[r2SCAN] HfCoGa5 (space group #123): shear modulus = 61 GPa, elastic modulus = 157 GPa
[r2SCAN] VFeRuGa (space group #216): shear modulus = 119 GPa, elastic modulus = 297 GPa, Poisson coefficient = 0.24, ρ_calc = 9.20 g/cm³, K = 194 GPa, universal anisotropy factor AU = 0.03
[r2SCAN] Y2Ni3Ga (space group #194): shear modulus = 55.6 GPa, elastic modulus = 144 GPa, Poisson coefficient = 0.29, ρ_calc = 7.33 g/cm³, K = 116 GPa, universal anisotropy factor AU = 0.48
[r2SCAN] Gd2SnS5 (space group #55): shear modulus = 46.0 GPa, elastic modulus = 116 GPa, Poisson coefficient = 0.26, ρ_calc = 5.80 g/cm³, K = 80.8 GPa, universal anisotropy factor AU = 0.12 [experiment: density = 5.907 g/cm³ (orthorhombic, from X-ray cell)]
[r2SCAN] NaSr3Fe8As8 (space group #12): shear modulus = 29 GPa, elastic modulus = 74 GPa
[r2SCAN] Sr2Al2Si (space group #12): shear modulus = 33.1 GPa, elastic modulus = 79.4 GPa, Poisson coefficient = 0.20, ρ_calc = 3.06 g/cm³, K = 43.2 GPa, universal anisotropy factor AU = 0.41
[r2SCAN+U] Mn3FeRuW3O16 (space group C2): shear modulus = 68 GPa, elastic modulus = 179 GPa
[r2SCAN] La2Co2GaC (space group #71): shear modulus = 30.3 GPa, elastic modulus = 81.7 GPa, Poisson coefficient = 0.35, ρ_calc = 6.99 g/cm³, K = 85.2 GPa, universal anisotropy factor AU = 3.1
[r2SCAN] Cs3(B12H12)I (space group R-3m): shear modulus = 7.9 GPa, elastic modulus = 19.8 GPa, Poisson coefficient = 0.24, ρ_calc = 2.78 g/cm³, K = 12.8 GPa, universal anisotropy factor AU = 0.50
[r2SCAN] Y4GaN3 (space group P63/mmc): shear modulus = 83.8 GPa, elastic modulus = 205 GPa, Poisson coefficient = 0.22, ρ_calc = 5.64 g/cm³, K = 123 GPa, universal anisotropy factor AU = 0.02
[r2SCAN] ScNiPdPt (space group #47): shear modulus = 80.2 GPa, elastic modulus = 209 GPa, Poisson coefficient = 0.30, ρ_calc = 11.4 g/cm³, K = 177 GPa, universal anisotropy factor AU = 0.43
[r2SCAN] RuP (space group P21/c): shear modulus = 88 GPa, elastic modulus = 231 GPa
[r2SCAN] Ni2PdSb6 (space group #162): shear modulus = 54.0 GPa, elastic modulus = 136 GPa, Poisson coefficient = 0.25, ρ_calc = 7.96 g/cm³, K = 91.9 GPa, universal anisotropy factor AU = 0.52
[r2SCAN] Ca2ZnO3 (space group #71): shear modulus = 39.8 GPa, elastic modulus = 108 GPa, Poisson coefficient = 0.36, ρ_calc = 4.33 g/cm³, K = 132 GPa, universal anisotropy factor AU = 14
[r2SCAN+rVV10] AgMg2GaTe4 (space group #121): shear modulus = 14.5 GPa, elastic modulus = 39.1 GPa, Poisson coefficient = 0.35, ρ_calc = 4.81 g/cm³, K = 43.0 GPa, universal anisotropy factor AU = 0.86
[r2SCAN+rVV10] Mg3In2S6 (space group #156): shear modulus = 14.6 GPa, elastic modulus = 40.7 GPa, Poisson coefficient = 0.40, ρ_calc = 3.25 g/cm³, K = 64.7 GPa, universal anisotropy factor AU = 0.22
[r2SCAN] lanthanum dimolybdate (space group #1): shear modulus = 36 GPa, elastic modulus = 94 GPa
[r2SCAN+rVV10] Ba2LaAl2P4 (space group #12): shear modulus = 28.3 GPa, elastic modulus = 72.0 GPa, Poisson coefficient = 0.27, ρ_calc = 4.28 g/cm³, K = 52.7 GPa, universal anisotropy factor AU = 0.49
[r2SCAN+rVV10] HfNbB2 (space group #38): shear modulus = 190 GPa, elastic modulus = 450 GPa
[r2SCAN] Sr3Zn4Ge4 (space group Immm): shear modulus = 41.7 GPa, elastic modulus = 101 GPa, Poisson coefficient = 0.21, ρ_calc = 5.50 g/cm³, K = 55.6 GPa, universal anisotropy factor AU = 0.24
[r2SCAN] SrPdSbO6 (space group #149): shear modulus = 36.8 GPa, elastic modulus = 98.3 GPa, Poisson coefficient = 0.34, ρ_calc = 5.33 g/cm³, K = 92.0 GPa, universal anisotropy factor AU = 1.4
[r2SCAN] ScZrRh2 (space group #123): shear modulus = 23.5 GPa, elastic modulus = 67.4 GPa, Poisson coefficient = 0.43, ρ_calc = 8.27 g/cm³, K = 162 GPa, universal anisotropy factor AU = 19
[r2SCAN] Ca4Mg3Cu (space group #123): shear modulus = 13.2 GPa, elastic modulus = 34.3 GPa, Poisson coefficient = 0.30, ρ_calc = 2.14 g/cm³, K = 28.7 GPa, universal anisotropy factor AU = 3.1
[r2SCAN] Ti9InGa2 (space group #123): shear modulus = 62.4 GPa, elastic modulus = 158 GPa, Poisson coefficient = 0.26, ρ_calc = 5.63 g/cm³, K = 110 GPa, universal anisotropy factor AU = 1.1